r²SCAN predicts that Mg3Pt2Ge3 (space group Cmcm) has an avg. Bader vol. (Mg) of 6.3 Å^3, an avg. Bader vol. (Pt) of 28.7 Å^3 and an avg. Bader vol. (Ge) of 22.0 Å^3.
r²SCAN gives the (011) surface of post-perovskite RhCaO$_{3}$ (terminated by 2 O over O) an isotropic surface stress f (tensile positive) of 1.5 N/m.
r²SCAN gives BeRu$_{2}$W (space group No. 225) an absorption cross section per unit volume of a small sphere in water from 400 to 700 nm of 4.4 μm²/μm³ and an absorption cross section per unit volume of a small sphere in water from 700 to 1350 nm of 1.6 μm²/μm³.
r²SCAN predicts that Ti$_{3}$ZnN$_{2}$ (space group No. 194) has a ΔE$_{f}$ of -1.4 eV/atom.
r²SCAN gives UNiTlS$_{3}$ (space group No. 63) a number of 5f electrons per uranium atom in filled states of 2.9, an occupied U 5f band center relative to the Fermi level of -0.99 eV, a number of 3p electrons per sulfur atom in filled states of 4.4 and an occupied S 3p band center relative to the Fermi level of -3.70 eV.
PBEsol + spin-orbit coupling gives Ti$_{2}$SbP (space group No. 194) a plasma frequency along the a axis of 2.2 eV and a c-axis plasma frequency of 2.0 eV.
r²SCAN predicts that ZrNi2Si2 on 6H-SiC(0001) has a γ$_{int}$ of 1.44 J/m2.
GGA-PBEsol predicts that ferroelectric LN (space group No. 161) ((11$\bar{2}$0)-plane biaxial strain: +0.5%) has a lowest q = 0 optical phonon frequency ν$_{opt}$ (minus sign if imaginary) of 146.2 cm⁻¹.
r²SCAN predicts that the (10$\bar{1}$1) surface of RhCaSr$_{3}$O$_{6}$ (space group No. 167) (terminated by Sr over O, from the bulk band edges) has a surface electron affinity (EA) of 3.1 eV.
r²SCAN predicts that Ba5Nb2O9(O2) (space group C2/c) has a splitting of the top two valence bands of 0.00 eV.
r²SCAN gives BiHf$_{2}$Sb$_{3}$ (space group No. 42) an average volume per atom of 24 Å³ per atom.
r2SCAN+rVV10 gives NaCl(100) (Fm$\bar{3}$m) with a ZrGe$_{2}$(010) (Cmcm) overlayer (remark: this method failed a lab check: work of separation) a W$_{sep}$ of 0.919 J/m2.
r²SCAN gives AlBaH$_{4}$I (space group No. 12) an electron band mass of 0.66 m₀.
r2SCAN+rVV10 predicts that aluminium monotelluride (AlTe) (space group No. 12) (calculated at 300 K) has a third-order force as a percentage of the second-order force for classical thermal displacements of 18, a four-phonon share of heat-carrying phonon scattering in per cent of 9 and a tunnelling contribution as a percentage of thermal conductivity of 1.
r²SCAN gives In$_{4}$Ir$_{2}$Y$_{5}$ (space group No. 55) an Y 4d PDOS at E$_{F}$ (states/eV/Y atom) of 0.57, an Ir 5d PDOS at E$_{F}$ (states/eV/Ir atom) of 0.31, an In 5s PDOS at E$_{F}$ (states/eV/In atom) of 0.034 and an In 5p PDOS at E$_{F}$ (states/eV/In atom) of 0.43.
r²SCAN predicts that CaRu2Al2B (space group P4/mmm) has an electric field gradient (EFG) V$_{zz}$ at boron nuclei of 1.80 ×10²¹ V/m², a B quadrupolar asymmetry parameter η$_{Q}$ of 0.00, an absolute value of eQV_zz/h at the boron nucleus of 1.76 MHz and a highest NQR transition frequency for B of 0.882 MHz.
r²SCAN predicts that Ga$_{4}$Ir$_{2}$CoCa (space group No. 166) has a calculated bandgap of 0.0 eV.
r²SCAN predicts that SnPd$_{5}$Y (space group No. 123) has an Y 4d PDOS at E$_{F}$ (states/eV/Y atom) of 0.20, a Pd 4d PDOS at E$_{F}$ (states/eV/Pd atom) of 0.056, a Sn 5s PDOS at E$_{F}$ (states/eV/Sn atom) of 0.075 and a Sn 5p PDOS at E$_{F}$ (states/eV/Sn atom) of 0.21.
r²SCAN gives L12 LaPd3 (space group Pm-3m) a mass per unit volume of 10.25 g/cc, an energy relative to competing phases of -60 meV per atom, an energy of cohesion of 4.88 eV/atom and a DOS at E$_{F}$ of 0.23 per eV per atom.
r²SCAN gives TiV5Mn6 (space group Cmmm) a (ρλ)_max (worst transport axis) of 13.5 ×10⁻¹⁶ Ω m² and a degree of transport spin polarisation of 28 %.
HISS+SOC predicts that GaHg$_{2}$CuTe$_{3}$S (space group No. 8) has an average volume per atom of 28 Å³ per atom.
HSE06 gives $\mathrm{Pb_{Hf}}$ in Hf$_{18.18}$La$_{18.18}$O$_{63.64}$ glass (site-averaged) (remark: this method failed its lab check; a learned potential made the glass; the carrier often lies away from the defect) a (+/0) defect level above the top of the valence band of 0.74 eV and a donor ionization energy (+/0) of 4.59 eV.
PBEsol + spin-orbit coupling gives Al$_{6}$AuPtLa$_{2}$ (space group No. 99) a λ of 0.37, a relative contribution of the three lowest phonon branches to λ of 18 %, a SC transition temperature (Tc) of 0.15 K, a T$_{c}$^aniso of 0.17 K, a critical temperature T$_{c}$ estimated with McMillan's equation of 0.18 K and an Allen–Dynes T$_{c}$ of 0.18 K.
r2SCAN+rVV10 gives Ga$_{2}$CuLi$_{4}$AsS$_{8}$ (space group No. 111) a ΔE$_{f}$ of -0.9 eV/atom.